Simulation summary

Ni3Sc2Si5 (Cmc2_1) by r2SCAN → colour CIELAB (L*) 78, colour CIELAB (a*) -1, colour CIELAB (b*) -1, colour CIELAB (C*) 1
InCdSbTe (R3m) by r²SCAN+rVV10 → lattice thermal conductivity along a at 300 K by the Boltzmann equation in r2SCAN 5.54 W/(m K), lattice thermal conductivity along b at 300 K by the Boltzmann equation in r2SCAN 5.54 W/(m K), lattice thermal conductivity along c at 300 K by the Boltzmann equation in r2SCAN 5.27 W/(m K), free path beyond which half of the heat is carried at 300 K by the Boltzmann equation in r2SCAN 111.9 nm, mean lattice thermal conductivity with one isotope of each element at 300 K by the Boltzmann equation in r2SCAN 5.51 W/(m K), share of the heat-carrying phonons' scattering that is by four-phonon collisions at 300 K by the Boltzmann equation in r2SCAN 25.0 %
BaB2S6 (Cmce), at 300 K by r2SCAN → median free path (heat carriers) 13 nm, median speed (heat carriers) 1.9 km/s, median lifetime (heat carriers) 4.9 ps
Co8Pt3 (C2/m) by r²SCAN+DMFT at 600 K with a fixed double counting → resistivity's change with a tenth of the assumed scattering rate 36 %, paramagnet's electronic thermal conductivity at 600 K by DMFT 47.5 W/(m K)
Sc2PTe (R3m) by r2SCAN → unscreened plasma energy of free electrons 2.99 eV, least unscreened plasma energy over polarisations 1.40 eV, lowest plasmon 0.87 eV, interband onset 0.94 eV, width of clear window above plasmon 0.06 eV, sunlight absorbed by an opaque piece 60 %
AuTlI2 (C2/m), +0.5% uniaxial strain along [001] by r2SCAN (remark: doubtful: two programs disagree under PBEsol) → lattice constant a 9.425 Å
D022 TaPd3 (I4/mmm), Ta 4f core level, reference: tantalum, in space group 229 by r2SCAN → binding energy from the Fermi level 23.70 eV, binding energy shift 2.10 eV, initial state part of the shift 2.21 eV, screening part of the shift -0.11 eV
orthorhombic dicalcium stannide (100)/orthorhombic distrontium silicide (100) heterointerface by r²SCAN+rVV10 with HSE06 band edges → valence offset (film less substrate) 0.637 eV, conduction offset (film less substrate) 0.224 eV
AgTeS (P1) by r²SCAN+rVV10 and r²SCAN → electron Frohlich coupling 0.564, electron polaron binding 11 meV, electron polaron mass 0.27 m_e, hole Frohlich coupling 0.786, hole polaron binding 15 meV, hole polaron mass 0.49 m_e
NiBi2 on Si(110) by r²SCAN with HSE06 band edges (remark: this method failed its lab check) → electron barrier 0.46 eV, hole barrier 0.66 eV
vacancy-ordered double perovskite rubidium hexabromopalladate (111) (Fm-3m), RbBr3-terminated, with Pd beneath, from the bulk band edges by HSE06 → surface ionization energy 6.8 eV
U2BaRb2O7 (I4/mmm) by r²SCAN+U → electron mass (in the ab plane) 2.8 m_e